{"formula": "CaO₈Re₂", "sg": "No. 164", "xc": "r2SCAN+D3(BJ)", "lowest zone-center optical phonon frequency (negative if imaginary) [cm^-1]": 66.19}
{"formula": "AlNbO₈Sr₄", "sg": "No. 14", "case": "Ni substituting for Nb (Ni_Nb)", "xc": "r2SCAN with HSE06 band edges", "(-2/-3) defect level above the top of the valence band [eV]": 2.84, "(-2/-3) defect level below the bottom of the conduction band [eV]": 1.76}
{"formula": "L12 Pt₃Y", "xc": "r2SCAN", "Drude plasma frequency [eV]": 5.0, "rms Fermi velocity [×10⁶ m/s]": 0.48, "DOS at EF summed over both spin channels [per eV per atom]": 0.72, "λep": 0.28, "λtr": 0.31, "phonon energy at which the cumulative transport electron-phonon coupling reaches half its total [meV]": 12}
{"formula": "NiPTi", "sg": "No. 189", "xc": "r2SCAN", "Ti 3d partial density of states at the Fermi level per eV per Ti atom": 1.15, "Ni 3d partial density of states at the Fermi level per eV per Ni atom": 0.38, "P 3p partial density of states at the Fermi level per eV per P atom": 0.064}
{"formula": "Ca₅O₆Sr", "sg": "No. 12", "case": "N substituting for O (N_O), site 4i at 0.26 0 0.74", "xc": "r2SCAN with HSE06 band edges", "remark": "further charges may be stable", "zero-phonon transition energy for electron capture by the q = 0 defect [eV]": 2.64, "lattice reorganization energy λ (e⁻ capture, initial q = 0) [eV]": 0.94, "mean energy of the phonons coupled to electron capture by a center of charge 0 [meV]": 51, "lower bound to the Huang-Rhys S factor for electron capture at a centre in charge state 0": 18.3, "luminescence band maximum for radiative capture of an electron by the defect with charge 0 [eV]": 1.69}
{"formula": "Ti3SeBr4Cl3", "sg": "P3", "xc": "r2SCAN+U+rVV10", "CBM effective mass [m0]": 12.00}
{"formula": "BiBO3", "sg": "Pna21", "xc": "r2SCAN", "average QTAIM charge of Bi [e]": 2.05, "average QTAIM charge of B [e]": 2.40, "average QTAIM charge of O [e]": -1.49}
{"formula": "AgMgS₄U", "sg": "No. 74", "xc": "HSE06", "theoretical minimum direct energy gap [eV]": 1.88}
{"formula": "O₇Sb₂Sr₂", "sg": "No. 74", "xc": "r2SCAN", "average self-force constant of Sr [N/m]": 126, "average self-force constant of Sb [N/m]": 562, "average self-force constant of O [N/m]": 214}
{"formula": "OV", "sg": "No. 59", "case": "double counting: following, bands: r2scan, kelvin: 600", "xc": "r2SCAN+DMFT at 600 K", "magnetic-ion character at the poorer band edge in DMFT, set to 0 if gapless or if a wide band determines the gap [%]": 92}
{"formula": "Cl₇CsCu₄", "sg": "No. 31", "xc": "r2SCAN+U+rVV10", "Cu 3d partial density of states at the Fermi level per eV per Cu atom": 0.26, "Cl 3p partial density of states at the Fermi level per eV per Cl atom": 0.083}
{"formula": "LaNd2SnO", "sg": "P4/mmm", "xc": "r2SCAN", "remark": "doubtful: the cells may be in different spin or electronic states, so their differences needn't come from the stated change", "magnetic moment per atom [μ_B/atom]": 1.64}
{"formula": "FIOSn₂", "sg": "No. 14", "xc": "r2SCAN", "elastic shear modulus [GPa]": 8, "Young's modulus [GPa]": 18}
{"formula": "Ir5Ge7", "sg": "I4mm", "xc": "r2SCAN", "total DOS at the Fermi energy calculated with SOC [per eV per atom]": 0.44}
{"formula": "Co₅Ge₃Mn", "sg": "No. 193", "case": "(101̄2) face", "xc": "r2SCAN", "surface energy σ [J/m2]": 1.44}
{"formula": "CaCu2O4", "sg": "I41/a", "xc": "AMSET (on r2SCAN+U's bands)", "μn (photodiode) [cm² V⁻¹ s⁻¹]": 20.5, "μp in the photodiode [cm² V⁻¹ s⁻¹]": 4.3}
{"formula": "AlCo₂Si₂", "sg": "No. 164", "case": "dilute-limit As incorporation", "xc": "r2SCAN", "remark": "it replaces Si; with a chemical potential of -0.2 eV for the replaced atom", "solution enthalpy referenced to the pure solute element [eV]": 0.83}
{"formula": "Cu₅Zr", "sg": "No. 191", "xc": "r2SCAN", "principal EFG component Vzz at the Zr site [×10²¹ V/m²]": 5.97, "electric field gradient asymmetry η at the zirconium nucleus": 0.00, "abs(CQ) for Zr [MHz]": 25.4, "highest-frequency Zr NQR line [MHz]": 7.62}
{"formula": "BGa₂P₃", "sg": "No. 156", "case": "+2.4% uniaxial strain along [0001], other dimensions held", "xc": "LDA", "theoretical direct band gap [eV]": 0.940}
{"formula": "cubic Fe(111) on a full-Heusler Co₂FeAl(111) substrate, coincidence cell 2", "xc": "r2SCAN+rVV10", "shortest interatomic distance across the interface [Å]": 2.40}
{"formula": "Na₆O₆W", "sg": "No. 148", "case": "at 300 K", "xc": "r2SCAN", "κ_lat [W/(m K)]": 3.5, "lattice contribution to thermal conductivity in the isotopically pure limit [W/(m K)]": 3.5, "lattice contribution to the thermal conductivity with 100 nm grains [W/(m K)]": 2.8, "thermal diffusivity of the lattice [mm²/s]": 1.3, "volumetric specific heat at constant volume [MJ/(m³ K)]": 2.64, "heat-capacity-weighted anharmonic linewidth-to-frequency ratio in percent": 2.8}
{"formula": "Mn2Co3NiAu2N", "sg": "Fmm2", "case": "-2.25% biaxial strain in the (001) plane", "xc": "PBEsol", "density of electronic states g(E) within roughly 0.2 eV on either side of the Fermi level [states/eV per atom]": 0.716, "spin polarization around the Fermi energy [%]": -23.76, "largest on-site spin moment [μB]": 2.608, "E_strained − E_unstrained [meV atom⁻¹]": 11.96, "average in-plane stress (tensile positive) [GPa]": -7.788}
{"formula": "C₈H₁₂BClN₄Se₂Zn", "sg": "No. 2", "xc": "r2SCAN+rVV10", "average QTAIM charge of Cl [e]": -0.69}
{"formula": "CaIn₂Ni₂", "sg": "No. 12", "xc": "r2SCAN", "principal EFG component Vzz at the Ca site [×10²¹ V/m²]": -3.83, "electric field gradient asymmetry η at the calcium nucleus": 0.73, "abs(CQ) for Ca [MHz]": 3.78, "highest-frequency Ca NQR line [MHz]": 0.765, "principal EFG component Vzz at the Ni site [×10²¹ V/m²]": 1.40, "electric field gradient asymmetry η at the nickel nucleus": 0.24}